Computed values

Cs2Sr2USe6 in C2/m
functional: r2SCAN+rVV10
quadrupole coupling size (Sr): 17.7 MHz
highest NQR line (Sr): 2.94 MHz
field gradient Vzz (U): 1.11 ×10²¹ V/m²
field gradient's asymmetry (U): 0.61

Sc3NiIr2Al3 in P-62m
functional: r²SCAN
quadrupole coupling size (Al): 2.45 MHz
highest NQR line (Al): 0.734 MHz

SrMgAgAl2 in Imm2
functional: r²SCAN
quadrupole coupling size (Mg): 1.44 MHz
highest NQR line (Mg): 0.431 MHz
field gradient Vzz (Ag): 6.30 ×10²¹ V/m²
field gradient's asymmetry (Ag): 0.13

ScMgPd4In2 in R-3m
functional: r²SCAN
quadrupole coupling size (Mg): 0.934 MHz
highest NQR line (Mg): 0.280 MHz
field gradient Vzz (In): 0.61 ×10²¹ V/m²
field gradient's asymmetry (In): 0.00
quadrupole coupling size (In): 11.4 MHz
highest NQR line (In): 1.89 MHz

MgTiRhZn in P4mm
functional: r²SCAN
quadrupole coupling size (Zn): 4.95 MHz
highest NQR line (Zn): 1.49 MHz

Cs2ThCl4F2 in C2/m
functional: r2SCAN+rVV10
quadrupole coupling size (Th): 3266 MHz
highest NQR line (Th): 972 MHz
field gradient Vzz (Cl): 2.79 ×10²¹ V/m²
field gradient's asymmetry (Cl): 0.89
quadrupole coupling size (Cl): 5.51 MHz
highest NQR line (Cl): 3.09 MHz

CsYMgI6 in P312
functional: r2SCAN+rVV10
quadrupole coupling size (I): 278 MHz
highest NQR line (I): 82.3 MHz

CuSc2NpO8 in C2/m
functional: r2SCAN+U
quadrupole coupling size (Sc): 15.0 MHz
highest NQR line (Sc): 3.21 MHz

La4AlGe in F-43m
functional: r²SCAN
quadrupole coupling size (Ge): 30.0 MHz
highest NQR line (Ge): 4.99 MHz

Ba8BiSb3At4 in R-3m
functional: r2SCAN+rVV10
quadrupole coupling size (Sb): 63.2 MHz
highest NQR line (Sb): 18.9 MHz

SrMg2MnN4 in Pmn2_1
functional: r²SCAN
quadrupole coupling size (Mg): 5.71 MHz
highest NQR line (Mg): 1.65 MHz
field gradient Vzz (Mn): 6.01 ×10²¹ V/m²
field gradient's asymmetry (Mn): 0.00
quadrupole coupling size (Mn): 47.9 MHz
highest NQR line (Mn): 14.4 MHz

Mg2Co5GaSi2 in P4/mbm
functional: r²SCAN
quadrupole coupling size (Ga): 6.59 MHz
highest NQR line (Ga): 3.29 MHz
field gradient Vzz (Si): 0.38 ×10²¹ V/m²
field gradient's asymmetry (Si): 0.95

GdNi12B6 in R-3m
functional: r²SCAN
quadrupole coupling size (B): 0.581 MHz
highest NQR line (B): 0.300 MHz

Na2Cr2SbS6 in C2/m
functional: r²SCAN
quadrupole coupling size (Cr): 3.17 MHz
highest NQR line (Cr): 1.61 MHz
field gradient Vzz (Sb): -4.13 ×10²¹ V/m²
field gradient's asymmetry (Sb): 0.39
quadrupole coupling size (Sb): 54.3 MHz
highest NQR line (Sb): 15.8 MHz

Ba4SrLa3Te8 in R-3m
functional: r2SCAN+rVV10
quadrupole coupling size (La): 3.36 MHz
highest NQR line (La): 0.718 MHz

BaMg2IrGe in P4/mmm
functional: r²SCAN
quadrupole coupling size (Mg): 23.6 MHz
highest NQR line (Mg): 6.84 MHz
field gradient Vzz (Ge): -23.3 ×10²¹ V/m²
field gradient's asymmetry (Ge): 0.00
quadrupole coupling size (Ge): 111 MHz
highest NQR line (Ge): 18.4 MHz

RbCaNpBr6 in P-31c
functional: r2SCAN+U
quadrupole coupling size (Ca): 0.156 MHz
highest NQR line (Ca): 0.033 MHz
field gradient Vzz (Br): -6.88 ×10²¹ V/m²
field gradient's asymmetry (Br): 0.54
quadrupole coupling size (Br): 51.3 MHz
highest NQR line (Br): 26.9 MHz

Cu2Au6Zn in C2/m
functional: r²SCAN
quadrupole coupling size (Zn): 7.75 MHz
highest NQR line (Zn): 2.09 MHz

Ac3MoO6Cl3 in P6_3/m
functional: r²SCAN
quadrupole coupling size (Cl): 5.82 MHz
highest NQR line (Cl): 3.01 MHz

LiUI4Cl2 in C2
functional: r2SCAN+rVV10
quadrupole coupling size (Cl): 6.40 MHz
highest NQR line (Cl): 3.56 MHz

SrZnBr4 in I41/a
functional: r2SCAN+rVV10
quadrupole coupling size (Zn): 6.44 MHz
highest NQR line (Zn): 1.93 MHz
field gradient Vzz (Br): 23.7 ×10²¹ V/m²
field gradient's asymmetry (Br): 0.53
quadrupole coupling size (Br): 177 MHz
highest NQR line (Br): 92.5 MHz

V2NiRh3 in Cmmm
functional: r²SCAN
quadrupole coupling size (Ni): 4.53 MHz
highest NQR line (Ni): 2.50 MHz

Gd3Mg3PtGe2 in P-62m
functional: r²SCAN
quadrupole coupling size (Mg): 5.04 MHz
highest NQR line (Mg): 1.39 MHz
field gradient Vzz (Ge): -5.30 ×10²¹ V/m²
field gradient's asymmetry (Ge): 0.04
quadrupole coupling size (Ge): 25.1 MHz
highest NQR line (Ge): 4.18 MHz

La2NbIr4Ge3 in P-4m2
functional: r²SCAN
quadrupole coupling size (Nb): 25.5 MHz
highest NQR line (Nb): 4.24 MHz